r2SCAN+rVV10 gives Cs2ZnP2Se6 (P-1) a modulus of elasticity in shear of 7.5 GPa, a Young's modulus E of 19.9 GPa, a Poisson coefficient of 0.32, a crystallographic density D_x of 4.35 g/cm³, a bulk modulus under hydrostatic loading of 17.2 GPa and an A_U of 3.3.

r²SCAN predicts that rhombohedral Y7As3Se6 (R-3) has a modulus of elasticity in shear of 37 GPa and a Young's modulus E of 90 GPa.

r²SCAN gives Ca3MgB8O16 (P21) a modulus of elasticity in shear of 105 GPa and a Young's modulus E of 262 GPa.

r2SCAN+rVV10 predicts that Ba3Cu2Zn2As4 (P-3m1) has a modulus of elasticity in shear of 37.1 GPa, a Young's modulus E of 92.2 GPa, a Poisson coefficient of 0.24, a crystallographic density D_x of 6.03 g/cm³, a bulk modulus under hydrostatic loading of 59.9 GPa and an A_U of 0.17.

r²SCAN gives TaAlB (Cmcm) a modulus of elasticity in shear of 140 GPa, a Young's modulus E of 344 GPa, a Poisson coefficient of 0.22, a crystallographic density D_x of 9.73 g/cm³, a bulk modulus under hydrostatic loading of 206 GPa and an A_U of 0.84.

r²SCAN gives Au2RhIn (P4/mmm) a modulus of elasticity in shear of 53.9 GPa, a Young's modulus E of 146 GPa, a Poisson coefficient of 0.35, a crystallographic density D_x of 14.9 g/cm³, a bulk modulus under hydrostatic loading of 161 GPa and an A_U of 0.30.

r2SCAN+rVV10 gives triclinic C14H22CoN4O10 (P-1) a modulus of elasticity in shear of 7.8 GPa, a Young's modulus E of 20.5 GPa, a Poisson coefficient of 0.31, a crystallographic density D_x of 1.74 g/cm³, a bulk modulus under hydrostatic loading of 16.8 GPa and an A_U of 1.9.

r2SCAN+rVV10 gives monoclinic InAuSi2Te6 (C2/c) a modulus of elasticity in shear of 10.7 GPa, a Young's modulus E of 27.6 GPa, a Poisson coefficient of 0.29, a crystallographic density D_x of 5.83 g/cm³, a bulk modulus under hydrostatic loading of 19.4 GPa and an A_U of 3.6.